## Sr2CaZn9 (R-3m)
r²SCAN results
G: 22.6 GPa
elastic modulus (E): 59.4 GPa
Poisson's ratio: 0.32
ρ: 5.66 g cm⁻³
bulk modulus (K): 53.5 GPa
elastic anisotropy index Aᵁ: 0.28

## Sr2Rh3IrGe4 (P-4m2)
r²SCAN results
EFG Vzz (Sr): -5.31 ×10²¹ V/m²
electric field gradient asymmetry η at the strontium nucleus: 0.09
modulus of the strontium nuclear quadrupole coupling e²Qq/h: 39.2 MHz
position of the highest-frequency peak in the strontium NQR spectrum: 6.53 MHz

## potassium metatantalate (R-3), (11-20) surface plane, 10.9 Å thick film
HISS results
remark: doubtful: it includes the strain energy of another functional's geometry
surface energy per unit area: 0.6 J/m²

## Sr3Pt4Sb4 (Immm)
r²SCAN+rVV10 results
plasma frequency ωp: 3.53 eV
√⟨v_F²⟩: 4.94 ×10⁵ m/s
λ × ρ0: 21.0 ×10⁻¹⁶ Ω m²
lowest free-carrier plasma energy: 2.85 eV
maximum Drude plasma frequency: 4.11 eV
electrical resistivity times electron mean free path (ρ·λ) for transport along the best axis: 16.9 ×10⁻¹⁶ Ω m²

## CuSn2Sb3 (Cc), (100) surface plane
r²SCAN results
surface energy per unit area: 0.5 J/m²

## Ba2(NO3)(OH)3 (P-62m), n-type carriers
HSE06+SOC results
remark: The electrons are so heavy that they may hop rather than move in bands, which the calculation assumes
Seebeck coefficient S at T = 900 K and doping concentration 1e+18 cm⁻³: -791 uV/K
Seebeck coefficient S at T = 900 K and doping concentration 1e+19 cm⁻³: -592 uV/K
Seebeck coefficient S at T = 900 K and doping concentration 1e+20 cm⁻³: -394 uV/K
Seebeck coefficient S at T = 900 K and doping concentration 1e+21 cm⁻³: -195 uV/K

## CaNiPt (Imma)
r²SCAN results
L* value: 79
color coordinate a*: 1
CIELAB b*: 6
chroma in the CIE L*a*b* colour space: 6

## lithium metahafnate (C2/c), Mg at the Li position (Mg_{Li}), reduced coordinates (0, 0.24, 0.25), position 4e
r²SCAN with HSE06 band edges results
remark: further charges may be stable
(+/0) level relative to the valence band maximum: 5.41 eV
donor ionization energy (+/0): 0.60 eV

## Mg6Rh3Sn (P4/mmm)
GGA-PBEsol results
intrinsic resistivity at 300 K: 11 μΩ cm

## tungsten triselenide (Pbcm)
r²SCAN results
V/N: 42 Å³ per atom

## HfCr5P3 (P21/m)
r²SCAN results
logarithmic derivative of the magnetic moment with respect to volume: 3.07
bulk modulus (K): 118 GPa

## CsAlH5As3O12 (Cc)
r²SCAN results
electron DOS mass mde: 0.48 mₑ
CB effective density of states at 300 K: 8.4e+18 per cm³
energy separation between the two lowest conduction bands: 0.51 eV
hole mass: 5.4 mₑ
hole density-of-states effective mass: 10 mₑ
valence-band effective DOS at 300 K: 8e+20 per cm³

## Zr2GeSbTe2 (P-4m2)
rSCAN results
R at 589 nm: 49.73 %
refractive index at 589 nm: 4.199
extinction coefficient k at 589 nm: 2.526
refractive index at 193 nm: 1.210
extinction coefficient k at 193 nm: 2.552

## wolframite-type gallium orthotantalate, Si at the Ga position (Si_{Ga})
HSE results
remark: further charges may be stable
(+/-) level relative to the valence band maximum: 4.73 eV
(+/-) level's depth below the conduction band minimum: 0.45 eV

## Ba3(BO3)As (P63/mmc), (11-24) surface, ending in BaO over BaBOAs, from the bulk band edges
r²SCAN results
CBM depth below vacuum: 0.9 eV

## Hf6OsMo11O48 (Cm)
HSE results
theoretical direct band gap: 2.65 eV

## LaMg2GaN (Cmcm)
r²SCAN results
L* value: 74
color coordinate a*: 3
CIELAB b*: 1
chroma in the CIE L*a*b* colour space: 3

## NaLiSe (Pnma)
r²SCAN results
K/μ: 1.43
longitudinal sound velocity: 4.57 km/s
transverse acoustic velocity: 2.75 km/s
Debye velocity: 3.04 km/s
Debye temp.: 337 K
κL,min: 0.77 W/m·K

## Cu2CdSiS4 (I-42m)
r²SCAN results
G: 31.2 GPa
elastic modulus (E): 83.0 GPa
Poisson's ratio: 0.33
ρ: 4.31 g cm⁻³
bulk modulus (K): 81.3 GPa
elastic anisotropy index Aᵁ: 0.80
lab value: Cu2CdSiS4 (wurtz-stannite, Pmn21): density 4.258 g/cm³ (300 K, X-ray)

## SnF3 (C2/c)
r²SCAN results
elastic constant C46: 14.9 GPa

## Co3(PO4)4 (P2_1/c)
r²SCAN+U results
electron band mass: 13.00 mₑ

## Sr3CoC3P2N (Pm)
GGA-PBEsol results
hole eff. mass (directional harmonic avg.): 0.678 mₑ
energy of mixing ΔE_mix (reference states: Sr3CoC3N3 and Sr3CoC3P3, both in space group P63/m): 10.32 meV/atom

## lanthanum yttriate (Ibca)
r²SCAN results
low-frequency dielectric constant: 16
lab value: LaYO3 (Pnma): static permittivity 29 (film, La2O3 and Y2O3 combined 1:1)

## Si2N2O (Cmc21), N vacancy
HSE results
remark: v_N(+3) can rearrange into a lower defect; v_N can rearrange into a lower defect; shallow levels aren't counted
highest thermodynamically stable charge state: 3 e